DFT results

r2SCAN+rVV10 gives Zn3Se3·8H2O (P21) a unit cell volume (Z = 2) of 598.8 Å³ and a volume per atom of 9.980 Å³. DFT-PBEsol gives Ru2Al3Ga (C2) a unit cell volume of 165.5 Å³, a number of formula units Z of 2 and a volume per atom of 13.79 Å³. r2SCANh gives T2-MgAl2C2 a unit cell volume of 56.65 Å³ and a number of atoms in the cell of 5. HSEsol gives LaHfAs (P4/nmm) a unit cell volume (6 atoms) of 142.4 Å³. DFT-PBE predicts that Al4P2AsSb (R3m) has a unit cell volume (hexagonal axes, 24 atoms) of 568.0 Å³. DFT-PBEsol predicts that La2Fe17 (R-3m) has a unit cell volume (hexagonal axes) of 736.0 Å³ and a number of formula units Z of 3. r2SCAN+rVV10 predicts that ZrFeSi (P4/nmm) has a unit cell volume of 91.22 Å³, a number of formula units Z of 2 and a volume per atom of 15.20 Å³. r2SCAN+D3(BJ) predicts that COTe (R3m) has a unit cell volume (hexagonal axes, 9 atoms) of 247.2 Å³ and a volume per atom of 27.46 Å³. EAM (force field) gives Pd8NiPt (Cmmm) a unit cell volume (Z = 2) of 287.1 Å³. MACE-MPA-0 (machine-learned potential) gives Cs2CuAuCl6 (I4/mmm) a unit cell volume (Z = 2) of 610.0 Å³. DFT-PBEsol gives SiGe2C5 (I-42m) a unit cell volume of 155.8 Å³ and a number of atoms in the cell of 16. DFT-PBE gives L10 NiFe (P4/mmm) a unit cell volume (Z = 1) of 22.57 Å³.